Calculated properties

Au3In2Si (Cmcm) by r²SCAN → avg. Bader charge (Au) -0.71 e, avg. Bader charge (In) 0.71 e, avg. Bader charge (Si) 0.72 e
C17H15NO4S (P-1) by r2SCAN+rVV10 → avg. Bader charge (C) 0.11 e, avg. Bader charge (H) 0.07 e, avg. Bader charge (O) -1.29 e, avg. Bader charge (N) -1.48 e, avg. Bader charge (S) 3.78 e
orthorhombic ordered CaGa0.75Al0.25 (Pmm2) by r²SCAN → avg. Bader charge (Ca) 1.33 e, avg. Bader charge (Ga) -1.53 e, avg. Bader charge (Al) -0.71 e
monoclinic C20H22O6 (C2) by r2SCAN+rVV10 → avg. Bader charge (C) 0.22 e, avg. Bader charge (H) 0.11 e, avg. Bader charge (O) -1.13 e
monoclinic ordered YSn0.5Ge0.5 (P2_1/m) by r²SCAN → avg. Bader charge (Y) 1.54 e, avg. Bader charge (Sn) -1.42 e, avg. Bader charge (Ge) -1.65 e
cubic CaMgNi4 (F-43m) by r²SCAN → avg. Bader charge (Ca) 1.24 e, avg. Bader charge (Mg) 1.54 e, avg. Bader charge (Ni) -0.70 e
tetragonal Cr4Ni15Zn (P4/mmm) by r²SCAN → avg. Bader charge (Cr) 0.85 e, avg. Bader charge (Ni) -0.25 e, avg. Bader charge (Zn) 0.31 e
orthorhombic Ag4AuBi (Pmma) by r²SCAN → avg. Bader charge (Ag) 0.05 e, avg. Bader charge (Au) -0.45 e, avg. Bader charge (Bi) 0.25 e
CsPt2Se3 (R-3m) by r2SCAN+rVV10 → avg. Bader charge (Cs) 0.80 e, avg. Bader charge (Pt) 0.01 e, avg. Bader charge (Se) -0.27 e
monoclinic ZrCoZn11 (C2/m) by r²SCAN → avg. Bader charge (Zr) 1.49 e, avg. Bader charge (Co) -0.34 e, avg. Bader charge (Zn) -0.10 e
orthorhombic Pd4Cu3Sb (Pmma) by r²SCAN → avg. Bader charge (Pd) -0.32 e, avg. Bader charge (Cu) 0.22 e, avg. Bader charge (Sb) 0.60 e
Gd2Si2O7 (P21/c) by r²SCAN → avg. Bader charge (Gd) 2.26 e, avg. Bader charge (Si) 3.31 e, avg. Bader charge (O) -1.59 e
monoclinic La2Nb3Si4 (P2_1/c) by r²SCAN → avg. Bader charge (La) 1.28 e, avg. Bader charge (Nb) 0.78 e, avg. Bader charge (Si) -1.22 e
tetragonal AgMn2InSe4 (I-42m) by r2SCAN+rVV10 → avg. Bader charge (Ag) 0.32 e, avg. Bader charge (Mn) 1.12 e, avg. Bader charge (In) 1.15 e, avg. Bader charge (Se) -0.93 e
tetragonal Sr2Pt4Ga3Sn (P-4m2) by r²SCAN → avg. Bader charge (Sr) 1.45 e, avg. Bader charge (Pt) -1.23 e, avg. Bader charge (Ga) 0.50 e, avg. Bader charge (Sn) 0.54 e
natron (Na2CO3·10H2O) by r2SCAN+rVV10 → avg. Bader charge (Na) 0.90 e, avg. Bader charge (H) 0.62 e, avg. Bader charge (C) 2.34 e, avg. Bader charge (O) -1.28 e
Ti3O5 (P1) by r2SCAN+U → avg. Bader charge (Ti) 2.17 e, avg. Bader charge (O) -1.30 e
NiCo2O6 (Cmce) by r2SCAN+U+rVV10 → avg. Bader charge (Ni) 1.55 e, avg. Bader charge (Co) 1.68 e, avg. Bader charge (O) -0.82 e
monoclinic La2RhIr (P2_1/m) by r²SCAN → avg. Bader charge (La) 1.35 e, avg. Bader charge (Rh) -1.16 e, avg. Bader charge (Ir) -1.54 e
tetragonal KNbO3 by r²SCAN → avg. Bader charge (K) 0.84 e, avg. Bader charge (Nb) 2.86 e, avg. Bader charge (O) -1.23 e
monoclinic Y5Ir4Si14 (P2_1/c) by r²SCAN → avg. Bader charge (Y) 1.69 e, avg. Bader charge (Ir) -1.93 e, avg. Bader charge (Si) -0.05 e
orthorhombic GdRhPt (Imma) by r²SCAN → avg. Bader charge (Gd) 1.55 e, avg. Bader charge (Rh) -0.60 e, avg. Bader charge (Pt) -0.95 e
hexagonal BaCuZn (P-6m2) by r²SCAN → avg. Bader charge (Ba) 1.15 e, avg. Bader charge (Cu) -0.69 e, avg. Bader charge (Zn) -0.46 e
Cu3Cr8SnS16 (R3m) by r²SCAN → avg. Bader charge (Cu) 0.62 e, avg. Bader charge (Cr) 1.40 e, avg. Bader charge (Sn) 1.58 e, avg. Bader charge (S) -0.91 e